Simulation summary

Calculations on ordered Cd0.25Zn0.75S0.5Se0.5 (Cmm2, #35) with PET-OMat-S+D3(BJ) (machine-learned potential) yield a volume of 22 Å³ per atom. Calculations on a dilute Ni impurity in WC-type MoN (P-6m2, #187) with DFT-r2SCAN (remark: it replaces Mo) yield a heat of solution at saturation of 0.66 eV and a change of volume of -1.5 Å³ per solute atom. With DFT-r2SCAN, we obtain for BeO (P63/m, #176) a lattice constant a of 6.398 Å, a lattice constant c of 2.748 Å, a density of 2.558 g/cm³ and a mean distance to the nearest neighbour of 1.577 Å. In experiments on BeO (wurtzite, P63mc), the density is 3.02 g/cm³ (ceramic, 298 K). Calculations on ordered CdTe0.8Se0.2 (P3m1, #156) with DFT-r2SCAN yield a density of 5.63 g/cm³, an energy above competing phases of 14 meV/atom and a cohesive energy of 2.29 eV/atom. Calculations on CoTi4Se8 (C2/m, #12) (wavelength: 633, thickness: 10) with DFT-r2SCAN yield a least plasma energy over polarisations of 1.12 eV, a ratio of the second-greatest to the greatest of the three principal plasma energies of 0.98, a reflectance at 633 nm of 37 %, a plasmonic quality −ε1/ε2 at 633 nm of 0.00, a lightness L* of 67 and a redness a* of 0.00. With optB88-vdW, we obtain for substitutional vanadium on the Sn site in berndtite (SnS2) (P-3m1, #164) (1 out of 9) (remark: doubtful: it includes the strain energy of another functional's geometry) a substitution energy of -0.9 eV. Calculations on Ba2ZrTiO6 (Fm-3m) with DFT (LDA) yield a formation energy of -3.6 eV per atom. Calculations on ZnIr2Te4 (Fd-3m, #227) with r2SCAN+rVV10 yield a volume of 25 Å³ per atom. With DFT-r2SCAN, we obtain for PbYbF7 (P21, #4) a nearest neighbours (Pb–F) of 2.05 Å and a nearest neighbours (Yb–F) of 2.14 Å. Calculations on a Ca(i) center in amorphous La2O3 with DFT-HSE06 (remark: this method failed its lab check; a learned potential made the glass) yield a standard deviation over sites of the transition level above valence band (+2/+1) of 0.23 eV and a standard deviation over sites of the transition level above valence band (+1/0) of 0.22 eV. Calculations on Se on Te's site in Ag2CdSiTeSe3 (Cm) (in the growth that favours it most) with r2SCAN+rVV10 with HSE06 band edges (remark: Its formation energy is below zero at every Fermi level, so either the crystal takes up this defect in bulk, or a competing phase that would limit it isn't listed) yield a formation energy with Fermi level at valence band top (charge 0) of -0.19 eV. Calculations on WOF4 (I4, #79) with DFT-HSE06 yield a theoretical band gap of 6.3 eV.